Simulation summary

According to HSE06, the (001) surface of LaPb in I41/amd (5.5 Å film) (remark: doubtful) has a work function Φ of 2.7 eV.

In experiments on Hg (solid, R-3m), the work function is 4.43 eV (polycrystal, 173 K). At the r2SCAN level, the (101̄0) facet of Hg in P6/mmm (Hg termination above Hg) shows a work function Φ of 4.3 eV.

At the r2SCAN level, the (112) surface of CeNi2Si2 in I4/mmm shows a work function Φ of 3.9 eV.

At the PBEsol level, the (11-20) surface of Ta4Mo3 in R3m (4.5 Å film) shows a work function Φ of 4.6 eV.

According to r2SCAN, the (101̄0) facet of Bi₂TiZr₆ in P6̄2m (Zr termination above Bi) has a work function Φ of 3.6 eV.

According to r2SCAN, the (001) facet of Al₂SbY₅ in I4/mcm (half a layer of Sb termination above 2 Y) has a work function Φ of 3.5 eV.

At the r2SCAN level, the (001) surface of Sc3P2 in Pnma (ending in half a plane of P over Sc, Sc, P, Sc, Sc, P, Sc, Sc and 2 P) shows a work function Φ of 3.5 eV.

At the PBEsol level, the (110) facet of GeInLa₂ in Amm2 (9.4 Å thick film) shows a work function Φ of 3.3 eV.

At the r2SCAN level, the (201) surface of Li2InAl in Pmma shows a work function Φ of 3.5 eV.